formula & symmetry & theory & result \\
\hline
SrCoGa & C2/m, #12 & DFT (r2SCAN) & unit cell volume (24 atoms) 564.2 Å³; volume per atom 23.51 Å³ \\
InAl2As3 & Cm, #8 & DFT (PBEsol) & unit cell volume 293.7 Å³; number of atoms in the cell 12 \\
KTlCl2 & P-3m1, #164 & DFT (PBE) & unit cell volume (4 atoms) 130.4 Å³ \\
Fr2PdH6 & Fm-3m, #225 & r2SCAN+SOC & unit cell volume 768.1 Å³; number of atoms in the cell 36 \\
CoMnF4 & P2/m, #10 & r2SCAN+U & unit cell volume 147.2 Å³; number of formula units Z 2 \\
Y2PdMn3Ga4 & P-4m2 & DFT (PBEsol) & unit cell volume 174.6 Å³; number of atoms in the cell 10; volume per atom 17.46 Å³ \\
HfZr2Ti6CN2 & Cm & DFT (PBEsol) & unit cell volume 356.6 Å³; number of formula units Z 2; volume per atom 14.86 Å³ \\
Ta4Ir5Ga & C2/m, #12 & DFT (LDA) & unit cell volume (Z = 4) 602.0 Å³ \\
Hf2N2S & P-3m1, #164 & DFT (PBEsol) & unit cell volume (Z = 1) 70.09 Å³ \\
Y5Ir2Ag & I4/mcm & DFT (r2SCAN) & unit cell volume 799.4 Å³; number of formula units Z 4; volume per atom 24.98 Å³ \\
ScBiO3 & C2/m, #12 & MACE-MPA-0 (machine-learned potential) & unit cell volume (20 atoms) 295.1 Å³ \\
Ca2MgIn6 & P-3m1, #164 & PET-OMat-S (machine-learned potential) & unit cell volume (Z = 1) 246.1 Å³; volume per atom 27.34 Å³ \\
BiSeBr & R3m, #160 & PET-OMat-S+D3(BJ) (machine-learned potential) & unit cell volume (hexagonal axes, Z = 3) 284.3 Å³ \\
baddeleyite-type TiO2 & - & MACE-MPA-0 (machine-learned potential) & unit cell volume 119.7 Å³; number of atoms in the cell 12 \\
alpha-Hf & - & DFT (r2SCAN) & unit cell volume (2 atoms) 44.45 Å³; volume per atom 22.23 Å³ \\
Cd3HgSb4P4 & R3m, #160 & DFT (r2SCAN) & unit cell volume (hexagonal axes) 853.3 Å³; number of formula units Z 3 \\
Y2AlC & R-3m, #166 & PET-OMat-S (machine-learned potential) & unit cell volume (hexagonal axes, 12 atoms) 262.3 Å³ \\
4H-SiC & P6_3mc, #186 & PBEsol+D3(BJ) & unit cell volume (Z = 4) 81.72 Å³; volume per atom 10.22 Å³ \\
La5PAs4 & Immm & DFT (r2SCAN) & unit cell volume 587.5 Å³; number of formula units Z 2; volume per atom 29.37 Å³ \\
HfPtS4 & C2/m, #12 & PBE+D3(BJ) & unit cell volume 240.8 Å³; number of formula units Z 2 \\
TaNb2N3 & Immm, #71 & DFT (PBE) & unit cell volume (12 atoms) 129.7 Å³ \\
Ba2CuAg & R3m, #160 & DFT (PBEsol) & unit cell volume (hexagonal axes) 438.2 Å³; number of formula units Z 3 \\
Mg6GaSn2 & P-62m, #189 & DFT (r2SCAN) & unit cell volume 200.5 Å³; number of atoms in the cell 9 \\
LiCuHBr & R3m, #160 & PET-OMat-S (machine-learned potential) & unit cell volume (hexagonal axes) 202.3 Å³; number of formula units Z 3; volume per atom 16.86 Å³ \\